Calculated properties

Task: estimate the DFT-r2SCAN result for IrPd5 [Cmmm].
Answer: width of the energy range where the principal components of Re ε differ in sign 0.00 eV and ⟨ε_2^inter⟩ (800–2500 nm) 74

Q: What does DFT-r2SCAN give for HfZn [Cmcm]?
A: The width of the energy range where the principal components of Re ε differ in sign is 0.00 eV and the ⟨ε_2^inter⟩ (800–2500 nm) is 26.

Task: estimate the DFT-r2SCAN result for Nb4SiC2As [P-6m2].
Answer: width of the energy range where the principal components of Re ε differ in sign 0.00 eV and ⟨ε_2^inter⟩ (800–2500 nm) 34

Task: estimate the DFT-r2SCAN result for CuIn3Sn [C2/m].
Answer: width of the energy range where the principal components of Re ε differ in sign 0.00 eV and ⟨ε_2^inter⟩ (800–2500 nm) 79

Q: What does DFT-r2SCAN give for Mg5In6Ga [Immm]?
A: The width of the energy range where the principal components of Re ε differ in sign is 0.00 eV and the ⟨ε_2^inter⟩ (800–2500 nm) is 61.

Q: What does DFT-r2SCAN give for YPt2O6 [P-31m]?
A: The width of the energy range where the principal components of Re ε differ in sign is 0.00 eV and the ⟨ε_2^inter⟩ (800–2500 nm) is 3.0.

Task: estimate the DFT-r2SCAN result for Mg2Ag3 [C2/m].
Answer: width of the energy range where the principal components of Re ε differ in sign 0.00 eV and ⟨ε_2^inter⟩ (800–2500 nm) 28

Q: What does DFT-r2SCAN give for YRh2Ga [R-3m]?
A: The width of the energy range where the principal components of Re ε differ in sign is 0.00 eV and the ⟨ε_2^inter⟩ (800–2500 nm) is 49.

Q: What does DFT-r2SCAN give for Mg2AgZn6 [C2/m]?
A: The width of the energy range where the principal components of Re ε differ in sign is 0.00 eV and the ⟨ε_2^inter⟩ (800–2500 nm) is 59.

Q: What does DFT-r2SCAN give for Sr3Pd2Ge3 [Cmcm]?
A: The width of the energy range where the principal components of Re ε differ in sign is 0.00 eV and the ⟨ε_2^inter⟩ (800–2500 nm) is 22.

Q: What does DFT-r2SCAN give for MgScHf2N4 [Imma]?
A: The width of the energy range where the principal components of Re ε differ in sign is 0.00 eV and the ⟨ε_2^inter⟩ (800–2500 nm) is 0.61.

Q: What does DFT-r2SCAN give for MgAgIn2 [R-3m]?
A: The width of the energy range where the principal components of Re ε differ in sign is 0.00 eV and the ⟨ε_2^inter⟩ (800–2500 nm) is 64.

Q: What does DFT-r2SCAN give for Y4Ni3Al [Pmm2]?
A: The width of the energy range where the principal components of Re ε differ in sign is 0.00 eV and the ⟨ε_2^inter⟩ (800–2500 nm) is 42.

Q: What does DFT-r2SCAN give for Ca2Ga3Al2 [C2/m]?
A: The width of the energy range where the principal components of Re ε differ in sign is 0.00 eV and the ⟨ε_2^inter⟩ (800–2500 nm) is 37.

Q: What does DFT-r2SCAN give for Cu4AuSi [Imma]?
A: The width of the energy range where the principal components of Re ε differ in sign is 0.00 eV and the ⟨ε_2^inter⟩ (800–2500 nm) is 45.

Task: estimate the DFT-r2SCAN result for CuGa5 [P2_1/m].
Answer: width of the energy range where the principal components of Re ε differ in sign 0.00 eV and ⟨ε_2^inter⟩ (800–2500 nm) 71

Q: What does DFT-r2SCAN give for TiCu6Be6 [Immm]?
A: The width of the energy range where the principal components of Re ε differ in sign is 0.00 eV and the ⟨ε_2^inter⟩ (800–2500 nm) is 51.

Task: estimate the DFT-r2SCAN result for LaPd8Pt4 [I4/mmm].
Answer: width of the energy range where the principal components of Re ε differ in sign 0.00 eV and ⟨ε_2^inter⟩ (800–2500 nm) 54

Q: What does DFT-r2SCAN give for Mg2Al5 [C2/c]?
A: The width of the energy range where the principal components of Re ε differ in sign is 0.00 eV and the ⟨ε_2^inter⟩ (800–2500 nm) is 91.

Task: estimate the DFT-r2SCAN result for La2Au5Si3 [Ibam].
Answer: width of the energy range where the principal components of Re ε differ in sign 0.00 eV and ⟨ε_2^inter⟩ (800–2500 nm) 35

Q: What does DFT-r2SCAN give for Sc6Ni5 [Immm]?
A: The width of the energy range where the principal components of Re ε differ in sign is 0.00 eV and the ⟨ε_2^inter⟩ (800–2500 nm) is 38.

Q: What does DFT-r2SCAN give for YbNiGa [Pnma]?
A: The width of the energy range where the principal components of Re ε differ in sign is 0.00 eV and the ⟨ε_2^inter⟩ (800–2500 nm) is 45.

Task: estimate the DFT-r2SCAN result for LaNiPdSnSb [P4/nmm].
Answer: width of the energy range where the principal components of Re ε differ in sign 0.00 eV and ⟨ε_2^inter⟩ (800–2500 nm) 24

Q: What does DFT-r2SCAN give for UFe8Al4 [I4/mmm]?
A: The width of the energy range where the principal components of Re ε differ in sign is 0.00 eV and the ⟨ε_2^inter⟩ (800–2500 nm) is 54.